{"compound": "orthorhombic AgGaS2", "observed": "AgGaS2 (I-42d): heat capacity 97.6 J/(mol K) (292 K)", "method": "DFT (r2SCAN)", "heat capacity at constant volume (50 K) [J/(mol K)]": 32.0, "heat capacity at constant volume (100 K) [J/(mol K)]": 56.4, "heat capacity at constant volume (200 K) [J/(mol K)]": 82.0, "heat capacity at constant volume (298 K) [J/(mol K)]": 90.8, "heat capacity at constant volume (600 K) [J/(mol K)]": 97.2, "heat capacity at constant volume (1000 K) [J/(mol K)]": 98.8}
{"compound": "Sc2Ni3Ga", "space_group": "P63/mmc", "method": "DFT (r2SCAN)", "energy above the convex hull [meV/atom]": 0.0, "cohesive energy Ec [eV per atom]": 4.74, "Fermi-level density of states [per eV per atom]": 0.63, "unenhanced Sommerfeld coefficient γ [mJ/(mol K²)]": 8.94, "mass density [g/cm3]": 6.57}
{"compound": "La3Rh2Ir7", "space_group": "R-3m, rhombohedral", "method": "DFT (r2SCAN)", "energy above the convex hull [meV/atom]": 0.0, "cohesive energy Ec [eV per atom]": 6.65, "Fermi-level density of states [per eV per atom]": 0.87, "unenhanced Sommerfeld coefficient γ [mJ/(mol K²)]": 24.5, "mass density [g/cm3]": 14.82, "DFT+SOC formation energy [eV per atom]": -0.613}
{"compound": "Nb2Pt3", "space_group": "I4/mmm", "method": "PBEsol+DMFT", "electronic heat capacity coefficient [mJ/(mol K²)]": 7.190}
{"compound": "PdPtH6", "space_group": "R-3, rhombohedral", "method": "PBEsol+DMFT", "electronic heat capacity coefficient [mJ/(mol K²)]": 2.392}
{"compound": "Ag3SiTe4", "space_group": "I-42m, tetragonal", "method": "r²SCAN, harmonic", "band-edge frequency ratio f_upper/f_lower of the first phononic bandgap calculated with r2SCAN (1 if no gap exists)": 2.05, "DFT-r2SCAN zero point energy [meV/atom]": 22.2, "harmonic vibrational entropy at 298 K from r2SCAN [J/(mol K)]": 366.4}
{"compound": "CaNiGaSi", "space_group": "R3m, rhombohedral", "method": "DFT (r2SCAN)", "energy above the convex hull [meV/atom]": 100, "cohesive energy Ec [eV per atom]": 4.09, "Fermi-level density of states [per eV per atom]": 0.38, "unenhanced Sommerfeld coefficient γ [mJ/(mol K²)]": 3.60, "mass density [g/cm3]": 4.44}
{"compound": "CaSc4", "space_group": "I4/mmm, tetragonal", "method": "DFT (r2SCAN)", "energy above the convex hull [meV/atom]": 113, "cohesive energy Ec [eV per atom]": 3.53, "Fermi-level density of states [per eV per atom]": 0.49, "unenhanced Sommerfeld coefficient γ [mJ/(mol K²)]": 5.80, "mass density [g/cm3]": 2.61}
{"compound": "HfTaMn2", "space_group": "P4/mmm, tetragonal", "method": "PBEsol+DMFT", "electronic heat capacity coefficient [mJ/(mol K²)]": 11.752}
{"compound": "Cd3Te2Se", "space_group": "Cc, monoclinic", "method": "r²SCAN+rVV10", "vibrational contribution to the entropy at 50 K [J/(mol K)]": 60.0, "vibrational contribution to the entropy at 100 K [J/(mol K)]": 128.4, "vibrational contribution to the entropy at 200 K [J/(mol K)]": 219.6, "vibrational contribution to the entropy at 298 K [J/(mol K)]": 277.2, "vibrational contribution to the entropy at 600 K [J/(mol K)]": 380.4, "vibrational contribution to the entropy at 1000 K [J/(mol K)]": 456.0}
{"compound": "ordered In0.25Al0.75N", "space_group": "Cm, monoclinic", "method": "DFT (r2SCAN)", "heat capacity at constant volume (50 K) [J/(mol K)]": 2.6, "heat capacity at constant volume (100 K) [J/(mol K)]": 9.0, "heat capacity at constant volume (200 K) [J/(mol K)]": 22.6, "heat capacity at constant volume (298 K) [J/(mol K)]": 32.4, "heat capacity at constant volume (600 K) [J/(mol K)]": 44.2, "heat capacity at constant volume (1000 K) [J/(mol K)]": 47.6}
{"compound": "Rb2ScSe3", "space_group": "Cmcm, orthorhombic", "method": "r²SCAN+rVV10", "energy above the convex hull [meV/atom]": 76, "cohesive energy Ec [eV per atom]": 3.87, "Fermi-level density of states [per eV per atom]": 0.08, "unenhanced Sommerfeld coefficient γ [mJ/(mol K²)]": 1.20, "mass density [g/cm3]": 3.87}
{"compound": "SrAlSbO4", "space_group": "P-1, triclinic", "method": "PET-MAD, harmonic, at constant volume, on a structure that the potential relaxed and DFT didn't", "harmonic heat capacity at 298 K by a learned potential [J/(mol K)]": 133.0}
{"compound": "La2Pt4InSn", "space_group": "P-3m1, trigonal", "method": "DFT (r2SCAN)", "energy above the convex hull [meV/atom]": 32, "cohesive energy Ec [eV per atom]": 5.55, "Fermi-level density of states [per eV per atom]": 0.50, "unenhanced Sommerfeld coefficient γ [mJ/(mol K²)]": 9.36, "mass density [g/cm3]": 12.15, "DFT+SOC formation energy [eV per atom]": -0.978}
{"compound": "Fe3GaAl2", "space_group": "P4/mmm, tetragonal", "system": "-3.6% biaxial strain parallel to (001), zero out-of-plane strain", "method": "PBEsol+DMFT", "electronic heat capacity coefficient [mJ/(mol K²)]": 30.078}
{"compound": "Na3NpO4(OH)2·2H2O", "space_group": "P21/c", "method": "DFT (r2SCAN)", "heat capacity at constant volume (50 K) [J/(mol K)]": 59, "heat capacity at constant volume (100 K) [J/(mol K)]": 139, "heat capacity at constant volume (200 K) [J/(mol K)]": 227, "heat capacity at constant volume (298 K) [J/(mol K)]": 277, "heat capacity at constant volume (600 K) [J/(mol K)]": 349, "heat capacity at constant volume (1000 K) [J/(mol K)]": 387}